crystal, space group, method, density of states at the Fermi level [per eV per atom]
AlRhNb₆, "Pm3̄, #200", r²SCAN, 0.95
Ti4CBi2N, P-3m1, r²SCAN, 0.63
AuNb₂Ti, "P4/mmm, #123", r²SCAN, 1.00
Ni₂UAs₂, "P4/nmm, #129", r²SCAN, 0.52
Cu5AgAl2, Pbam, r²SCAN, 0.29
V3O7, I4/mmm, r2SCAN+U, 0.068
Cr₅Sr₅O₁₄, "R3̄m, #166", r2SCAN+U, 0.39
La2Ag3Sn2, C2/m, r²SCAN, 0.55
Zn₃Pd₂Sc, "P6/mmm, #191", r²SCAN, 0.53
Sn₄Pd₃MgBa₂, "P4̄m2, #115", r²SCAN, 0.50
Ga₄PtSr₂Ge₃, "P4̄m2, #115", r²SCAN, 0.26
CrInSe₂, "R3m, #160", r²SCAN, 0.15
Ba4Pd2Zn, Cm, r²SCAN, 0.60
Co₂Sc₃Ge₄, "C2/m, #12", r²SCAN, 0.53
Zn₆AgNi₅, "Cmmm, #65", r²SCAN, 0.29
Ta4CN3, Pm-3m, r²SCAN, 0.39